DFT-r2SCAN run on cubic Ta [Fd3̄m] finished: volume of the unit cell (24 atoms) = 447.1 Å³, volume per atom = 18.63 Å³
DFT-HSE06 run on tetragonal Na₂CdGeS₄ [I4̄2m] finished: unit cell volume (Z = 2) = 403.3 Å³, volume per atom = 25.21 Å³
PET-OMAD-S (machine-learned potential) run on monoclinic CdSnO₂ [P2₁/m] finished: cell volume V (Z = 4) = 257.6 Å³
optB88-vdW run on monoclinic TaPtS₄ [P2/m] finished: unit-cell volume (Z = 1) = 121.6 Å³, volume per atom = 20.27 Å³
DFT-r2SCAN run on tetragonal BaPd₂In₂ [I4/mmm] finished: unit cell volume = 254.0 Å³, number of formula units Z = 2, volume per atom = 25.40 Å³
PET-OMAD-S (machine-learned potential) run on orthorhombic LaCu₄In [Cmmm] finished: unit-cell volume = 203.8 Å³, number of atoms in the cell = 12, volume per atom = 16.98 Å³
DFT-r2SCAN run on half-Heusler TiPdSb finished: cell volume = 241.3 Å³, number of formula units Z = 4
PBE0 run on B27-TiB finished: conventional cell volume = 83.44 Å³, number of atoms in the cell = 8
DFT-PBEsol run on B3PAsSb [Imm2] finished: cell volume = 170.3 Å³, number of formula units Z = 2, volume per atom = 14.19 Å³
DFT (LDA) run on hexagonal LiSrBi [P6₃/mmc] finished: unit cell volume (6 atoms) = 164.0 Å³
DFT-HSE06 run on monoclinic RbBeSb [C2/m] finished: cell volume V = 381.2 Å³, number of atoms in the cell = 12
DFT-r2SCAN run on trigonal Fr₂LiMnH₆ [P3̄m1] finished: volume of the conventional unit cell (Z = 1) = 171.5 Å³
SevenNet-0 (machine-learned potential) run on Zr3MoN4 [P-6m2] finished: cell volume = 93.22 Å³, number of formula units Z = 1
DFT-r2SCAN run on rhombohedral GdNi₃Al₉ [R32] finished: unit cell volume (hexagonal axes) = 1246 Å³, number of formula units Z = 6
DFT-r2SCAN run on orthorhombic La₃Re₅Si₇ [Pmm2] finished: unit-cell volume (15 atoms) = 277.8 Å³, volume per atom = 18.52 Å³
PET-MAD-S 1.6 (machine-learned potential) run on monoclinic BaN₂ [C2/c] finished: cell volume = 217.9 Å³, number of atoms in the cell = 12, volume per atom = 18.16 Å³
DFT-r2SCAN run on tetragonal ReAlPb [P4/nmm] finished: cell volume (6 atoms) = 116.6 Å³, volume per atom = 19.44 Å³
DFT-r2SCAN run on Lu2Zn4ThO4S5 [I-4m2] finished: volume of the unit cell (32 atoms) = 586.6 Å³
DFT (LDA) run on ZrHf3O8 [P2/m] finished: unit cell volume = 146.3 Å³, number of atoms in the cell = 12, volume per atom = 12.19 Å³
HISS+SOC run on tetragonal MgAu₂SnTe₄ [I4̄] finished: volume of the unit cell (16 atoms) = 515.2 Å³
DFT-PBE run on HfTiSe4 [P21/m] finished: conventional cell volume = 267.5 Å³, number of atoms in the cell = 12, volume per atom = 22.29 Å³
PET-OMat-S (machine-learned potential) run on tetragonal TaPd [P4/mmm] finished: volume of the unit cell (2 atoms) = 32.71 Å³, volume per atom = 16.35 Å³
DFT-PBE run on tetragonal SnSi₄C₅ [I4̄m2] finished: unit cell volume = 231.0 Å³, number of formula units Z = 2, volume per atom = 11.55 Å³
DFT-r2SCAN run on monoclinic KFePd₃O₈ [Cm] finished: cell volume V (Z = 2) = 305.2 Å³